Crystal & Symmetry & Theory & Result \\
\hline
SrPbBr$_4$ & C2/m & r²SCAN+rVV10 & unit cell volume 430.2 Å³; number of formula units Z 2; volume per atom 35.85 Å³ \\
scandium digermanide & Cmcm & DFT (PBEsol) & unit-cell volume (12 atoms) 213.4 Å³ \\
niobium(IV) selenide & P6$_3$/mmc & PBE+D3(BJ) & unit cell volume (Z = 2) 122.9 Å³ \\
Sr$_2$Rh$_3$ & Cmce & r2SCAN meta-GGA & volume of the conventional unit cell 448.6 Å³; number of atoms in the cell 20 \\
KGeTaO$_5$ & C2/c & r2SCAN meta-GGA & unit cell volume (32 atoms) 439.0 Å³; volume per atom 13.72 Å³ \\
YInGa$_2$N$_4$ & Pmmm & vdW-DF & unit cell volume (Z = 1) 103.3 Å³ \\
Li2HgBr4 & I-4 & r²SCAN+SOC & cell volume (14 atoms) 407.8 Å³ \\
Ti$_3$MoSi$_2$ & P-3m1 & r2SCAN meta-GGA & volume of the conventional unit cell 88.86 Å³; number of atoms in the cell 6; volume per atom 14.81 Å³ \\
Cr$_2$Ge & I4/mmm & r2SCAN meta-GGA & unit cell volume 172.9 Å³; number of formula units Z 4 \\
La$_2$SSe$_2$ & C2/m & r2SCAN meta-GGA & conventional cell volume 673.2 Å³; number of formula units Z 4; volume per atom 33.66 Å³ \\
Ba$_2$TiVS$_6$ & P-3m1 & DFT (PBEsol) & cell volume 214.2 Å³; number of atoms in the cell 10 \\
GdPd & Pm-3m & r2SCAN meta-GGA & volume of the unit cell 43.86 Å³; number of formula units Z 1; volume per atom 21.93 Å³ \\